Simulation summary

| formula | space group | theory | remark | result |
|---|---|---|---|---|
| Be4Zn2Se5Te | P3m1 | HSE06 hybrid DFT | - | volume of the conventional unit cell 238.8 Å³; number of atoms in the cell 12 |
| O2 S1 Ti2 | #5 | r2SCAN meta-GGA | - | volume of the conventional unit cell (20 atoms) 257.3 Å³; volume per atom 12.86 Å³ |
| BaPtIrSi₂ (barium platinum iridium silicide) | #119 | MACE-MPA-0 (machine-learned potential) | doubtful: it relaxed to a cell whose proportions differ from the given one's by over 8% | volume of the conventional unit cell 213.9 Å³; number of formula units Z 2; volume per atom 21.39 Å³ |
| MgMoIr2 | P4/mmm | DFT (PBEsol) | - | volume of the conventional unit cell (Z = 1) 59.00 Å³; volume per atom 14.75 Å³ |
| rock-salt lead monoselenide | - | DFT (PBE) | - | volume of the conventional unit cell (Z = 4) 239.5 Å³ |
| Mo2 S1 Se7 W2 | #6 | r²SCAN+D3(BJ) | - | volume of the conventional unit cell 242.2 Å³; number of formula units Z 1 |
| TlBiSe₂ (thallium bismuth diselenide) | #166 | PET-OMAD-S (machine-learned potential) | - | volume of the conventional unit cell (hexagonal axes, Z = 3) 343.4 Å³ |
| Br1 I1 O2 Y2 | #99 | r²SCAN+D3(BJ) | - | volume of the conventional unit cell 131.8 Å³; number of atoms in the cell 6 |
| Sr3SiO | Imma | MACE-MPA-0+D3(BJ) (machine-learned potential) | - | volume of the conventional unit cell (Z = 4) 495.0 Å³ |
| InAlN₂ (indium aluminum nitride) | #166 | DFT (PBE) | - | volume of the conventional unit cell (hexagonal axes, 12 atoms) 129.6 Å³ |
| Pd₅InAs (palladium indium arsenide) | #123 | r²SCAN+rVV10 | - | volume of the conventional unit cell (7 atoms) 111.6 Å³ |
| Lu3AlO6 | Cmc21 | r2SCAN meta-GGA | - | volume of the conventional unit cell (40 atoms) 495.7 Å³ |